First-principles data

orthorhombic CrNbMo2O10 (Pmc21)
functional: r2SCAN+U
unit cell volume (28 atoms): 476.0 Å³
volume per atom: 17.00 Å³

monoclinic Li3Co2ZnO6 (C2/m)
functional: SevenNet-0 (machine-learned potential)
unit-cell volume (24 atoms): 209.1 Å³
volume per atom: 8.714 Å³